DFT results

Cu4S3Zn (space group I-4m2), element: Cu, temperature: 600, vacancies: 0 by PET-MAD corrected by r2SCAN, by classical dynamics → log₁₀ D*_Cu (600 K, perfect crystal, value or upper limit) -5.55 log₁₀ of cm²/s, Ea for Cu diffusion (perfect lattice, DFT-corrected MLIP-MD) 0.31 eV